Zn4Mg2SSe5 (P3m1, #156)
functional: r²SCAN+rVV10
volume of the unit cell: 276.6 Å³
number of atoms in the cell: 12

Fe3Ca5O12 (P-1, #2)
functional: r²SCAN+U
unit cell volume (Z = 1): 231.2 Å³

caesium hafnium chloride (P-3m1, #164)
functional: HSEsol
unit cell volume (Z = 1): 273.0 Å³

C21H12OSe2 (P2/c, #13)
functional: BEEF-vdW
remark: doubtful: the cells may differ in a second way, such as a distortion that only some of them made, so their differences needn't come from the stated change
unit cell volume: 876.1 Å³
number of atoms in the cell: 72

Th2Cu3K3S7 (Cmcm, #63)
functional: LDA
unit cell volume (60 atoms): 1307 Å³
volume per atom: 21.79 Å³

TiSi2-type titanium digermanide
functional: r2SCAN
unit cell volume (24 atoms): 379.7 Å³

Ba4NiPt (P2/m)
functional: r2SCAN
volume of the conventional unit cell: 268.5 Å³
number of formula units Z: 1
volume per atom: 44.75 Å³

Fe2RuBiO6 (R3, #146)
functional: PBEsol
remark: doubtful
volume of the unit cell (hexagonal axes, Z = 3): 338.8 Å³

Cu21Mn3Si3O32P5 (P1, #1)
functional: r2SCAN
cell volume V (Z = 1): 771.2 Å³

NiAg3 (Pm-3m)
functional: EAM (force field)
volume of the unit cell: 63.43 Å³
number of formula units Z: 1
volume per atom: 15.86 Å³

V6CoSi7 (P4/mmm)
functional: PET-OMat-S (machine-learned potential)
unit cell volume (Z = 1): 175.3 Å³
volume per atom: 12.52 Å³

TiWO5 (Pmma)
functional: PBE
unit cell volume: 169.3 Å³
number of formula units Z: 2

chalcopyrite CuAlSe2 (I-42d)
functional: PET-OMat-S (machine-learned potential)
volume of the unit cell: 354.6 Å³
number of atoms in the cell: 16

SnNi3 (P63/mmc, #194)
functional: BEEF-vdW
cell volume V (Z = 2): 105.5 Å³

Bi2YLa (R-3m, #166)
functional: r2SCAN
cell volume (hexagonal axes): 410.6 Å³
number of formula units Z: 3

Ni3Th3Sb4 (I-43d, #220)
functional: PBE
volume of the unit cell: 895.6 Å³
number of formula units Z: 4